{"formula": "scrutinyite (PbO2)", "case": "Se interstitial defect", "xc": "r²SCAN", "remark": "with the framework broken", "binding energy of one added Se atom [eV]": -0.06}